First-principles data

According to r²SCAN, HfZrAl2 [P4/mmm] has an E_above_hull of 82 meV per atom, an atomisation energy per atom of 5.24 eV per atom, a DOS at E_F of 0.65 per eV per atom, a band value of the electronic specific heat coefficient of 6.12 mJ/(mol K²), a density of 7.11 g/cm3 and a ΔH_f (incl. SOC) of -0.435 eV per atom.
According to r²SCAN, intermetallic Ca2NiIr3Ga4 [P-4m2] has an E_above_hull of 3 meV per atom, an atomisation energy per atom of 4.78 eV per atom, a DOS at E_F of 0.34 per eV per atom, a band value of the electronic specific heat coefficient of 8.0 mJ/(mol K²), a density of 9.33 g/cm3 and a ΔH_f (incl. SOC) of -0.604 eV per atom.
According to r²SCAN, intermetallic NbMo4 [C2/m] has an E_above_hull of 14 meV per atom, an atomisation energy per atom of 5.85 eV per atom, a DOS at E_F of 0.49 per eV per atom, a band value of the electronic specific heat coefficient of 5.75 mJ/(mol K²) and a density of 9.87 g/cm3. Experimentally, Nb0.2Mo0.8 (alloy, bcc, Im-3m) has a Sommerfeld coefficient of 1.49 mJ/(mol K²).
At the r²SCAN level, Y4Al3 [P6/mmm] shows an E_above_hull of 105 meV per atom, an atomisation energy per atom of 4.21 eV per atom, a DOS at E_F of 0.71 per eV per atom, a band value of the electronic specific heat coefficient of 11.69 mJ/(mol K²) and a density of 4.23 g/cm3.
At the r²SCAN level, intermetallic Ti9Cr4Fe [P6_3/mmc] shows an E_above_hull of 85 meV per atom, an atomisation energy per atom of 4.29 eV per atom, a DOS at E_F of 1.02 per eV per atom, a band value of the electronic specific heat coefficient of 33.9 mJ/(mol K²) and a density of 5.22 g/cm3.
At the r²SCAN level, YScCuAg [P4mm] shows an E_above_hull of 36 meV per atom, an atomisation energy per atom of 3.99 eV per atom, a DOS at E_F of 0.61 per eV per atom, a band value of the electronic specific heat coefficient of 5.72 mJ/(mol K²) and a density of 6.25 g/cm3.
At the r2SCAN+rVV10 level, Ba2CaLaS4 (barium calcium lanthanum sulfide) [P2/m] shows an E_above_hull of 43 meV per atom, an atomisation energy per atom of 5.32 eV per atom, a DOS at E_F of 0.25 per eV per atom, a band value of the electronic specific heat coefficient of 4.72 mJ/(mol K²) and a density of 4.34 g/cm3.
According to r²SCAN, Ce5ON4 [Immm] has an E_above_hull of 4 meV per atom, an atomisation energy per atom of 6.19 eV per atom, a DOS at E_F of 0.65 per eV per atom, a band value of the electronic specific heat coefficient of 15.3 mJ/(mol K²) and a density of 7.84 g/cm3.